Computed values

LiBeN in P21/c by r²SCAN -> electron Fröhlich coupling constant 1.23, polaronic binding energy of a conduction electron 118 meV, effective mass of the electron polaron 0.73 m₀, Fröhlich α (holes) 2.58, hole polaron binding energy 252 meV, polaron-renormalized hole effective mass 4.3 m₀
CaLaMgAl2Si3O12(OH) in P21/m, #11 by r²SCAN -> electron Fröhlich coupling constant 31.9, Fröhlich α (holes) 13.0, mean polar LO phonon energy 59 meV